Simulation summary

| compound | symmetry | case | method | Sommerfeld coefficient γ [mJ/(mol K²)] | experiment |
|---|---|---|---|---|---|
| LaY2Co4Ga2 | C2/m | +1.5% uniaxial strain along [001] | PBEsol+DMFT | 38.682 | - |
| Al7Co | P2/m | - | PBEsol+DMFT | 10.728 | - |
| AlTaTi | P6_3/mmc | - | PBEsol+DMFT | 3.195 | - |
| ordered Hf0.5Ti0.5TaO4 | P2/m | at 7.5 GPa | PBEsol+DMFT | 23.994 | - |
| Ni3W | P6_3/mmc | - | PBEsol+DMFT | 9.796 | - |
| ScRu2Bi | Fm-3m | (110) surface, 9.1 Å film | PBEsol+DMFT | 6.312 | - |
| Au2Ti | P4/nmm | - | PBEsol+DMFT | 4.344 | - |
| δ-CuTi | - | - | PBEsol+DMFT | 8.218 | Cu0.5Ti0.5 (alloy, amorphous): Sommerfeld coefficient = 4.24 mJ/(mol K²) (melt-spun ribbon, pulse calorimetry) |
| Ca3CuRh | P2_1/m | (100)-plane biaxial strain: -1.6% | PBEsol+DMFT | 3.470 | - |
| HgNi | Pm-3m | (001)-plane biaxial strain: -1.5% | PBEsol+DMFT | 4.148 | - |
| Al4LuTi2 | I4/mmm | - | PBEsol+DMFT | 18.347 | - |
| Fe5Mn3 | Pmm2 | - | PBEsol+DMFT | 33.016 | - |
| Co2Ge | Pnma | - | PBEsol+DMFT | 20.688 | - |
| GaNiPdRh | F-43m | - | PBEsol+DMFT | 33.424 | - |
| Hf2Se10V2W | P-3m1 | - | PBEsol+DMFT | 59.89 | - |
| ordered Zr0.5Ti0.5NiGe2 | P4mm | at 5 GPa | PBEsol+DMFT | 6.540 | - |
| As2Mn | Pnnm | - | PBEsol+DMFT | 24.987 | - |
| AgNi3Ru2 | Pm | - | PBEsol+DMFT | 42.636 | - |
| BLuRu3 | Pm-3m | - | PBEsol+DMFT | 21.320 | - |
| Mg2MnN3 | P-1 | ε_[001] = -3%, uniaxial | PBEsol+DMFT | 16.290 | - |
| LaCoSiP | P4/nmm | - | PBEsol+DMFT | 11.556 | - |
| Co2PdNi6 | C2/m | (001) surface, 7.1 Å film | PBEsol+DMFT | 266.40 | - |
| Al6Co5Pd | Cmmm | ε_[010] = +1.5%, uniaxial | PBEsol+DMFT | 31.28 | - |
| Ag2BaS4V | I222 | (0 1 0) surface plane, 3.5 Å thin film | PBEsol+DMFT | 22.824 | - |